DFT-HSE06 gives CuKS (space group P21/m, #11) a unit-cell volume (Z = 2) of 193.4 Å³.

DFT-r2SCAN gives Ni16GeP5 (space group P-1, #2) a unit-cell volume of 235.2 Å³ and a number of atoms in the cell of 22.

DFT-r2SCAN gives InRh3N (space group Pm-3m, #221) a unit-cell volume (5 atoms) of 68.30 Å³ and a volume per atom of 13.66 Å³.

DFT-r2SCAN gives Zn4Ta2N (space group R-3m, #166) a unit-cell volume (hexagonal axes, 21 atoms) of 297.4 Å³.

MACE-MPA-0 (machine-learned potential) predicts that AlTaO4 (space group Cmmm) has a unit-cell volume (Z = 2) of 127.4 Å³.

SevenNet-0 (machine-learned potential) gives Co3MgCaO8 (space group Cm, #8) a unit-cell volume of 279.6 Å³ and a number of formula units Z of 2.

EAM (force field) predicts that AlTi2 (space group Pnma, #62) (remark: doubtful: it relaxed to a cell whose proportions differ from the given one's by over 8%) has a unit-cell volume of 204.9 Å³, a number of formula units Z of 4 and a volume per atom of 17.08 Å³.

DFT-PBEsol gives NbAs (space group I41md) a unit-cell volume of 137.2 Å³, a number of formula units Z of 4 and a volume per atom of 17.15 Å³.

DFT-r2SCAN gives Pt2SrGeSi (space group P4/nmm, #129) a unit-cell volume of 190.2 Å³ and a number of atoms in the cell of 10.

DFT-PBEsol predicts that NiPdCs2H6 (space group P-3m1, #164) has a unit-cell volume of 162.6 Å³ and a number of formula units Z of 1.

r2SCAN+rVV10 predicts that Ca9H18TeO17 (space group Cm, #8) has a unit-cell volume of 1062 Å³ and a number of formula units Z of 2.

PET-MAD-S 1.6 (machine-learned potential) predicts that CdZn4Se5 (space group I-4m2) has a unit-cell volume of 477.1 Å³ and a number of formula units Z of 2.

DFT-PBE predicts that GdHgCd (space group P63/mmc) has a unit-cell volume (Z = 2) of 150.2 Å³.

DFT-PBE gives Au2ScGaS4 (space group P-3m1) a unit-cell volume of 176.1 Å³ and a number of formula units Z of 1.

DFT-r2SCAN predicts that Bi2LaSbO6 (space group P21, #4) has a unit-cell volume of 363.2 Å³, a number of atoms in the cell of 20 and a volume per atom of 18.16 Å³.

DFT-HSE06 gives NiMn3Ta2 (space group P63/mmc, #194) a unit-cell volume (Z = 2) of 152.3 Å³.

DFT-PBEsol predicts that Ba3ZrSn2O9 (space group P4/mmm) has a unit-cell volume of 214.1 Å³ and a number of atoms in the cell of 15.

r2SCAN+rVV10 predicts that Ta2Mn2KN5 (space group Cmc21, #36) has a unit-cell volume (Z = 4) of 584.0 Å³ and a volume per atom of 14.60 Å³.

DFT-r2SCAN predicts that CuCo3LuB (space group P6/mmm, #191) has a unit-cell volume of 145.3 Å³ and a number of atoms in the cell of 12.

AM05 gives ScZnCsF6 (space group P312, #149) a unit-cell volume of 171.0 Å³, a number of atoms in the cell of 9 and a volume per atom of 19.00 Å³.

DFT-r2SCAN gives VCaO3 (space group R-3c, #167) a unit-cell volume (hexagonal axes, Z = 6) of 317.8 Å³.

r2SCAN+U predicts that PuNiPb2O8 (space group Cmmm, #65) has a unit-cell volume of 323.0 Å³ and a number of formula units Z of 2.

HSEsol gives W2Mo2Si7Ge (space group I4mm) a unit-cell volume (24 atoms) of 319.0 Å³.

DFT-r2SCAN predicts that In3CuLa4 (space group Pmm2, #25) has a unit-cell volume (Z = 1) of 248.5 Å³.